DFT results

compound & symmetry & system & functional & remark & result \\
\hline
Ba$_{2}$AgAu$_{4}$Sb$_{3}$ & P$\bar{4}$m2, No. 115 & - & r2SCAN+rVV10 & - & cell volume per atom 25.6 A^3/atom \\
SrRh$_{2}$F$_{11}$ & I4/mcm, No. 140 & - & r2SCAN & may be too low, without LO-TO splitting & high-frequency edge of the phonon DOS 715 cm^-1 \\
Ca$_{6}$Ge$_{2}$O & Fm$\bar{3}$m, No. 225 & hole carriers & HSE06+SOC & - & Seebeck coefficient at 600 K and a carrier concentration of 1e+18 cm⁻³ 697 uV/K; Seebeck coefficient at 600 K and a carrier concentration of 1e+19 cm⁻³ 525 uV/K; Seebeck coefficient at 600 K and a carrier concentration of 1e+20 cm⁻³ 330 uV/K; Seebeck coefficient at 600 K and a carrier concentration of 1e+21 cm⁻³ 157 uV/K \\
Cs$_{2}$Sc$_{7}$CCl$_{18}$ & R$\bar{3}$, No. 148 & - & r2SCAN+rVV10 & - & main component V$_{zz}$ of the EFG tensor at Cs -0.75 ×10²¹ V/m²; (V$_{xx}$ − V$_{yy}$)/V$_{zz}$ at the Cs site 0.00; Cs NQCC (absolute value) 0.062 MHz; highest-frequency Cs NQR line 0.013 MHz; main component V$_{zz}$ of the EFG tensor at C -0.02 ×10²¹ V/m² \\
baylissite (K$_{2}$Mg(CO$_{3}$)$_{2}$·4H$_{2}$O) & - & hole carriers & HSE06+SOC & The holes are so heavy that they may hop rather than move in bands, which the calculation assumes & Seebeck coefficient at 600 K and a carrier concentration of 1e+18 cm⁻³ 856 uV/K; Seebeck coefficient at 600 K and a carrier concentration of 1e+19 cm⁻³ 657 uV/K; Seebeck coefficient at 600 K and a carrier concentration of 1e+20 cm⁻³ 459 uV/K; Seebeck coefficient at 600 K and a carrier concentration of 1e+21 cm⁻³ 257 uV/K \\
WC-type RuC & - & - & AM05 & - & density of electronic states g(E) within roughly 0.4 eV on either side of the Fermi level 0.584 states/eV per atom \\
Zr2MoSi6 & C222 & (001) surface, 20.0 Å film & HISS+SOC & - & electron work function 3.26 eV \\
Hf$_{0.82}$Ta$_{0.18}$O$_{2.09}$ glass & - & - & r2SCAN+rVV10 & a learned potential made the glass; this method failed its lab check; its conductivities tend to be low & vibrational thermal conductivity at 100 K in the Allen–Feldman model 0.395 W m-1 K-1; vibrational thermal conductivity at 150 K in the Allen–Feldman model 0.546 W m-1 K-1; vibrational thermal conductivity at 200 K in the Allen–Feldman model 0.664 W m-1 K-1; vibrational thermal conductivity at 250 K in the Allen–Feldman model 0.751 W m-1 K-1; vibrational thermal conductivity at 400 K in the Allen–Feldman model 0.896 W m-1 K-1; vibrational thermal conductivity at 500 K in the Allen–Feldman model 0.942 W m-1 K-1 \\